Computed values

| Formula | Symmetry | Theory | Result |
|---|---|---|---|
| In₂SSe₂ | Cm, No. 8 | HSE12s | unit cell volume (Z = 2) 292.8 Å³; volume per atom 29.28 Å³ |
| fcc Ir | Fm3̄m, No. 225 | vdW-DF2 | unit cell volume 63.13 Å³; number of atoms in the cell 4; volume per atom 15.78 Å³ |
| NaTcPO5 | P321 | HSE | unit cell volume (16 atoms) 209.9 Å³; volume per atom 13.12 Å³ |
| MgPt2Ga | I4/mmm | PET-OMat-S (machine-learned potential) | unit cell volume (Z = 2) 123.0 Å³ |
| Sr₅Sb₃Cl | P6₃/mcm, No. 193 | GGA-PBE | unit cell volume 601.6 Å³; number of formula units Z 2 |
| natrite (Na₂CO₃) | - | PBE+D4 | unit cell volume 280.7 Å³; number of formula units Z 4 |
| (CHNCl2)(Cl2) | P-1 | r2SCAN+D4 | unit cell volume 286.7 Å³; number of formula units Z 2 |
| Sn₂S₃Se | C2/m, No. 12 | LDA | unit cell volume 534.6 Å³; number of formula units Z 4 |